Computed values

We ran DFT-r2SCAN on RbNa3Ta2W2O12 [R-3m] and found that its unit cell volume (hexagonal axes, 60 atoms) is 729.6 Å³ and its volume per atom is 12.16 Å³.
We ran rVV10 on TaW2Se4Te2 [P3m1, trigonal] and found that its conventional cell volume (9 atoms) is 215.1 Å³.
When SrPbCr2O8 [I-4m2, tetragonal] is calculated with CAM-B3LYP+SOC, the conventional cell volume (Z = 2) is 376.8 Å³.
When Cd2SSe [R3m, rhombohedral] is calculated with DFT-PBE, the unit cell volume (hexagonal axes) is 1340 Å³ and the number of formula units Z is 12.
We ran DFT-r2SCAN on Y2Ni3PtP4 [P-4m2, tetragonal] and found that its volume of the conventional unit cell (Z = 1) is 148.8 Å³.
We ran DFT-HSE06 on C-type Gd2O3 and found that its unit cell volume is 1261 Å³ and its number of atoms in the cell is 80.
When MgHgSn2O6 [R3] is calculated with MACE-MPA-0 (machine-learned potential), the cell volume (hexagonal axes) is 381.3 Å³, the number of formula units Z is 3 and the volume per atom is 12.71 Å³.
We ran DFT-r2SCAN on SrBi2Ta2O9 [Aea2, orthorhombic] and found that its volume of the conventional unit cell is 780.6 Å³, its number of formula units Z is 4 and its volume per atom is 13.94 Å³.
When CaMgCu [I4mm] is calculated with DFT-HSE06, the conventional cell volume (6 atoms) is 138.8 Å³ and the volume per atom is 23.13 Å³.
We ran MACE-MPA-0 (machine-learned potential) on antiperovskite Sr3PbO [Pm-3m, cubic] and found that its unit-cell volume (Z = 1) is 139.8 Å³.
We ran DFT-PBE on AlCo2Ag [P4/mmm] and found that its volume of the conventional unit cell (Z = 1) is 53.25 Å³.
When Cd3SeSTe [C222_1, orthorhombic] is calculated with DFT-HSE06, the cell volume V (Z = 4) is 713.3 Å³.